Computed values

## Sb2TeCl (R-3m), 121Sb Mössbauer spectrum
r²SCAN+rVV10 results
mean isomer shift against InSb: -5.24 mm/s

## BiAu3Sb (P-1), 121Sb Mössbauer spectroscopy
DFT (r2SCAN) results
mean isomer shift against InSb: -3.32 mm/s